potassium chromium rhodium selenide (K3CrRh2Se6) (C2/m) by r2SCAN → unit cell volume (24 atoms) 553.9 Å³
LiPdH3 (Pm-3m) by PBEsol → cell volume V (5 atoms) 41.65 Å³
tantalum tungsten molybdenum nitride (Ta2WMoN4) (Amm2) by PET-OMat-S (machine-learned potential) → volume of the unit cell (16 atoms) 169.9 Å³
LaNi2SiH (Cmcm) by r2SCAN → unit cell volume (20 atoms) 274.8 Å³, volume per atom 13.74 Å³
Ca2Ni(CN2)N (P4/mbm) by r²SCAN+rVV10 → cell volume (14 atoms) 189.3 Å³
B1 SrO by PBE → unit cell volume (8 atoms) 140.2 Å³
cesium vanadium fluoride (CsV2F6) (Imma) by r²SCAN+rVV10 → volume of the unit cell (Z = 4) 564.5 Å³
Ca2La4Sn2PN (I4/mmm) by HSE06 → unit cell volume 582.2 Å³, number of atoms in the cell 20
scandium cobalt iridium boride (ScCoIr2B2) (Cccm) by r2SCAN → unit cell volume 288.3 Å³, number of formula units Z 4, volume per atom 12.01 Å³
B2 ScCd (Pm-3m) by r2SCAN → volume of the unit cell (Z = 1) 43.66 Å³
Ba4Ru4As3P (I4mm) by HSE06 → conventional cell volume 682.8 Å³, number of formula units Z 2, volume per atom 28.45 Å³
magnesium cadmium oxide (Mg3CdO4) (Pmmm) by PBEsol → cell volume V 83.30 Å³, number of formula units Z 1